First-principles data

## monoclinic ZrSn$_{2}$GeSi$_{2}$N$_{8}$ (Pm)
GGA-PBEsol results
cell volume: 189.6 Å³
number of atoms in the cell: 14

## tetragonal hafnium zirconium germanide HfZrGe (P4/nmm)
GGA-PBEsol results
cell volume (6 atoms): 115.0 Å³
volume per atom: 19.16 Å³

## monoclinic Cd$_{6}$S$_{4}$SeTe (Cm)
GGA-PBEsol results
cell volume (24 atoms): 640.1 Å³

## rhombohedral Zr$_{8}$ON$_{8}$ (R3m)
r²SCAN results
cell volume (hexagonal axes): 617.1 Å³
number of atoms in the cell: 51
volume per atom: 12.10 Å³

## cubic rubidium hexaiodotellurate
r2SCAN+rVV10 results
cell volume (Z = 4): 1552 Å³

## monoclinic Se$_{2}$Te (C2)
rev-vdW-DF2 results
cell volume: 164.9 Å³
number of atoms in the cell: 6

## monoclinic barium copper phosphide BaCuP$_{7}$ (P2$_{1}$)
r²SCAN results
cell volume: 455.6 Å³
number of formula units Z: 2
volume per atom: 25.31 Å³

## Sn2SSe2Te (P3m1)
HSE06+D3(BJ) results
cell volume: 149.7 Å³
number of atoms in the cell: 6